DFT results

With rMS-RPBEl, we obtain for tetragonal AgBiF4 (P4/mmm) (remark: doubtful) a harmonic mean of the directional hole effective masses of 6.699 mₑ.
Calculations on monoclinic Cd2TeO5 (C2/c) with r2SCAN yield a density of states effective mass for electrons of 0.23 mₑ, an effective density of states for electrons at T = 300 K of 2.7e+18 cm^-3, a spacing of the two lowest CBs of 3.33 eV, a hole effective mass of 2.6 mₑ, a valence-band density-of-states effective mass of 3.0 mₑ and a hole effective density of states (Nv) at 300 K of 1.3e+20 cm^-3.